[HSE] K3TaF8 (P6_3mc): formation energy from the elements = -3.25 eV atom⁻¹